DFT results

Task: estimate the MACE-MPA-0 (machine-learned potential) result for MnCoPt6 [R-3m, no. 166].
Answer: conventional cell volume (hexagonal axes, Z = 3) 368.6 Å³

Task: estimate the r2SCAN+U result for Mn2Fe3VO8 [C2/m, no. 12].
Answer: unit cell volume 406.0 Å³ and number of atoms in the cell 28

Q: What does r2SCAN give for ScRu2Al [P4/mmm, no. 123]?
A: The unit cell volume is 58.92 Å³ and the number of formula units Z is 1.

Q: What does r2SCAN+rVV10 give for RbBi2CuSe3S [Cmcm, no. 63]?
A: The cell volume V (32 atoms) is 865.3 Å³.

Task: estimate the PBEsol result for Y2Pt4PbGa [P-3m1].
Answer: unit cell volume 155.9 Å³, number of atoms in the cell 8 and volume per atom 19.48 Å³

Q: What does PBEsol give for silver plumbite [C2/c, no. 15]?
A: The unit cell volume (Z = 4) is 340.5 Å³ and the volume per atom is 17.03 Å³.

Task: estimate the PBEsol result for MoFe3 [Pm-3m].
Answer: cell volume 45.10 Å³ and number of atoms in the cell 4

Task: estimate the r2SCAN+rVV10 result for BiCrBPTe6 [P1, no. 1].
Answer: conventional cell volume 304.2 Å³, number of formula units Z 1 and volume per atom 30.42 Å³

Task: estimate the SevenNet-l3i5 (machine-learned potential) result for β-gallium oxide [C2/m, no. 12].
Answer: unit-cell volume 219.2 Å³ and number of formula units Z 4

Q: What does r2SCAN give for calcium sulfate [I41/a, no. 88]?
A: The unit cell volume (Z = 4) is 273.6 Å³ and the volume per atom is 11.40 Å³.

Task: estimate the r2SCAN+rVV10 result for MnCu3Ge2 [P-3m1, no. 164].
Answer: unit cell volume 80.16 Å³ and number of atoms in the cell 6

Task: estimate the r2SCAN+rVV10 result for MnTi3Se6S2 [C2/m, no. 12].
Answer: volume of the conventional unit cell 507.1 Å³, number of formula units Z 2 and volume per atom 21.13 Å³

Task: estimate the PBEsol result for La3Sn2Ga [P-3m1, no. 164].
Answer: unit cell volume 171.5 Å³, number of formula units Z 1 and volume per atom 28.58 Å³

Task: estimate the MACE-MPA-0 (machine-learned potential) result for ZrNiGe2 [P4/nmm, no. 129].
Answer: cell volume V 131.1 Å³ and number of atoms in the cell 8

Q: What does r2SCAN give for Ti3B4 [Immm, no. 71]?
A: The volume of the conventional unit cell (14 atoms) is 135.5 Å³.

Task: estimate the r2SCAN result for CaGdAl4 [F-43m, no. 216].
Answer: cell volume V (Z = 4) 498.0 Å³ and volume per atom 20.75 Å³

Task: estimate the PET-OMAD-S+D3(BJ) (machine-learned potential) result for AuSbAsBr [R3m].
Answer: unit-cell volume (hexagonal axes, Z = 3) 327.7 Å³

Task: estimate the r2SCAN+rVV10 result for Ca2AuNi2 [Immm].
Answer: volume of the conventional unit cell (10 atoms) 189.3 Å³

Task: estimate the r2SCAN+rVV10 result for CaSc2HfTe6 [P-31m].
Answer: volume of the unit cell 621.0 Å³ and number of atoms in the cell 20

Task: estimate the r2SCAN result for ScRh6P4 [P-6m2, no. 187].
Answer: unit-cell volume 152.1 Å³, number of atoms in the cell 11 and volume per atom 13.83 Å³

Q: What does PBEsol give for Ni2AuSn [Fm-3m, no. 225]?
A: The volume of the unit cell is 227.2 Å³ and the number of formula units Z is 4.

Task: estimate the PET-OMAD-S (machine-learned potential) result for WMoSi4 [P-1, no. 2].
Answer: cell volume V 79.96 Å³, number of formula units Z 1 and volume per atom 13.33 Å³

Task: estimate the HSE06 result for Mg38GeO40 [I4/m, no. 87].
Answer: volume of the unit cell 1482 Å³ and number of atoms in the cell 158

Task: estimate the PET-OMat-S (machine-learned potential) result for CdHgSSe [R3m, no. 160].
Answer: cell volume V (hexagonal axes) 341.2 Å³, number of formula units Z 3 and volume per atom 28.43 Å³

Q: What does PET-MAD-S 1.6 (machine-learned potential) give for Ti2Ru6B [Fm-3m, no. 225]?
A: The unit cell volume (Z = 4) is 486.1 Å³.

Q: What does PBE give for NaYTe2 [Fd-3m, no. 227]?
A: The unit cell volume (Z = 16) is 2040 Å³.

Task: estimate the r2SCAN+rVV10 result for ZrMo2O6 [P21/c, no. 14].
Answer: unit cell volume (Z = 8) 805.0 Å³ and volume per atom 11.18 Å³

Q: What does PBEsol give for Si6C5Ge [R3, no. 146]?
A: The conventional cell volume (hexagonal axes, 36 atoms) is 427.2 Å³.

Q: What does r2SCAN give for NbV2MoS6 [R3] (remark: doubtful: it relaxed to a cell whose proportions differ from the given one's by over 8%)?
A: The cell volume V (hexagonal axes) is 529.6 Å³, the number of atoms in the cell is 30 and the volume per atom is 17.65 Å³.

Task: estimate the r2SCAN+rVV10 result for BaTiN2 [Pbca, no. 61].
Answer: conventional cell volume (32 atoms) 566.4 Å³

Task: estimate the r2SCAN result for CaIr2AlSi [P4/nmm].
Answer: unit cell volume 172.0 Å³ and number of atoms in the cell 10

Q: What does PBEsol give for ordered CdS0.25Se0.75 [P4/mmm, no. 123]?
A: The volume of the unit cell (8 atoms) is 172.5 Å³.